Computed values

SnPd5Sc (P4/mmm) | DFT-r2SCAN | unit-cell volume 119.8 Å³ | number of formula units Z 1
alpha-FeP4 (P21/c) | DFT-r2SCAN | conventional cell volume (30 atoms) 431.4 Å³
CaSrBi (Imm2) | PET-MAD-S 1.6 (machine-learned potential) | unit-cell volume (Z = 4) 434.3 Å³
Ga2Sc3N5 (Immm) | DFT-HSE06 | cell volume V (20 atoms) 212.2 Å³
Cu12AlSn3 (P-6m2) | DFT-r2SCAN | volume of the conventional unit cell (Z = 1) 217.3 Å³
K2NaMnF6 (I4/mmm) | r²SCAN+U | volume of the conventional unit cell (Z = 2) 284.6 Å³
CoGdSi3 (I4mm) | DFT-r2SCAN | cell volume V (Z = 2) 156.2 Å³ | volume per atom 15.62 Å³
Rb3MgAu10 (Cmmm) | DFT-r2SCAN | cell volume 689.1 Å³ | number of atoms in the cell 28
Mo4Y2O15 (P21/c) | r²SCANh | conventional cell volume 665.3 Å³ | number of atoms in the cell 42
InMoO2 (R-3m) | PET-MAD-S 1.6 (machine-learned potential) | unit-cell volume (hexagonal axes, Z = 3) 155.9 Å³
AgPd6Ba2Si (C2/m) | DFT-r2SCAN | unit cell volume (20 atoms) 437.2 Å³ | volume per atom 21.86 Å³
InAsOF5 (C2/m) | SevenNet-0 (machine-learned potential) | volume of the unit cell (32 atoms) 470.5 Å³
Fe4Si3Ge (Im-3m) | rMS-RPBEl | cell volume V 170.6 Å³ | number of formula units Z 2
AlCuY2 (P4/mmm) | HSE12s | volume of the conventional unit cell 90.80 Å³ | number of formula units Z 1 | volume per atom 22.70 Å³
Ag2Cu3 (R-3m) | MACE-MPA-0 (machine-learned potential) | volume of the unit cell (hexagonal axes) 234.3 Å³ | number of atoms in the cell 15
Zn9Rh2Pr (I41/amd) | r²SCAN+rVV10 | volume of the conventional unit cell 740.6 Å³ | number of formula units Z 4